{"formula": "orthorhombic AuGa2LaMg", "sg": "Imm2", "xc": "DFT (r2SCAN)", "CIE 1976 lightness": 79, "CIE 1976 a* coordinate": 3, "colour coordinate b*": 1, "metric chroma C*ab": 4}
{"formula": "cubic InPdPtTi", "sg": "F-43m", "xc": "DFT (r2SCAN)", "CIE 1976 lightness": 73, "CIE 1976 a* coordinate": 3, "colour coordinate b*": 8, "metric chroma C*ab": 8}
{"formula": "monoclinic AlPd2Y2", "sg": "C2/c", "xc": "DFT (r2SCAN)", "CIE 1976 lightness": 81, "CIE 1976 a* coordinate": -1, "colour coordinate b*": 15, "metric chroma C*ab": 15}
{"formula": "tetragonal Mg4Rh2Y", "sg": "P4_2/mnm", "xc": "DFT (r2SCAN)", "CIE 1976 lightness": 83, "CIE 1976 a* coordinate": 1, "colour coordinate b*": 2, "metric chroma C*ab": 3}
{"formula": "hexagonal CaRh3Si2", "sg": "P6/mmm", "xc": "DFT (r2SCAN)", "CIE 1976 lightness": 84, "CIE 1976 a* coordinate": -6, "colour coordinate b*": 10, "metric chroma C*ab": 12}
{"formula": "monoclinic B5MgRh6", "sg": "C2/m", "xc": "DFT (r2SCAN)", "CIE 1976 lightness": 74, "CIE 1976 a* coordinate": -1, "colour coordinate b*": 2, "metric chroma C*ab": 2}
{"formula": "hexagonal ordered ScAs0.5P0.5", "sg": "P6_3/mmc", "xc": "DFT (r2SCAN)", "CIE 1976 lightness": 69, "CIE 1976 a* coordinate": 0.00, "colour coordinate b*": -3, "metric chroma C*ab": 3}
{"formula": "cubic AuGeZn", "sg": "F-43m", "xc": "DFT (r2SCAN)", "CIE 1976 lightness": 75, "CIE 1976 a* coordinate": 5, "colour coordinate b*": -12, "metric chroma C*ab": 13}
{"formula": "tetragonal HfPd6Zn", "sg": "P4/mmm", "xc": "DFT (r2SCAN)", "CIE 1976 lightness": 81, "CIE 1976 a* coordinate": -2, "colour coordinate b*": 1, "metric chroma C*ab": 3}
{"formula": "hexagonal Bi3Nd5", "sg": "P6_3/mcm", "xc": "r2SCAN+rVV10", "CIE 1976 lightness": 68, "CIE 1976 a* coordinate": 5, "colour coordinate b*": -5, "metric chroma C*ab": 7}
{"formula": "tetragonal ordered Hf0.5Ti0.5N", "sg": "P4/mmm", "xc": "DFT (r2SCAN)", "CIE 1976 lightness": 92, "CIE 1976 a* coordinate": -5, "colour coordinate b*": 33, "metric chroma C*ab": 33}
{"formula": "tetragonal AuMnTi2", "sg": "P4/mmm", "xc": "DFT (r2SCAN)", "CIE 1976 lightness": 76, "CIE 1976 a* coordinate": 1, "colour coordinate b*": 4, "metric chroma C*ab": 4}
{"formula": "Rh5In2As", "sg": "Pbam", "xc": "DFT (r2SCAN)", "CIE 1976 lightness": 82, "CIE 1976 a* coordinate": 0.00, "colour coordinate b*": 7, "metric chroma C*ab": 7}
{"formula": "hexagonal HfZn6Zr2", "sg": "P6/mmm", "xc": "DFT (r2SCAN)", "CIE 1976 lightness": 74, "CIE 1976 a* coordinate": 1, "colour coordinate b*": 4, "metric chroma C*ab": 4}
{"formula": "tetragonal Au4NiZn3", "sg": "P4/mmm", "xc": "DFT (r2SCAN)", "CIE 1976 lightness": 87, "CIE 1976 a* coordinate": 0.00, "colour coordinate b*": 6, "metric chroma C*ab": 6}
{"formula": "tetragonal MgNiPt2", "sg": "P4/mmm", "xc": "DFT (r2SCAN)", "CIE 1976 lightness": 82, "CIE 1976 a* coordinate": 3, "colour coordinate b*": 7, "metric chroma C*ab": 7}